First-principles data

DFT (r2SCAN) run on BaCuAs2 in Cmcm, on the lattice of BaPdAs2 finished: mean nearest-neighbour (NN) spacing = 2.782 angstrom, mean bond length between the Cu site and its 5 nearest neighbours = 2.581 angstrom
DFT (r2SCAN) run on SrPdGa3 in #107, on the lattice of SrPdAl3 finished: mean nearest-neighbour (NN) spacing = 2.710 angstrom, first-shell ⟨d⟩ at the Ga site = 2.809 angstrom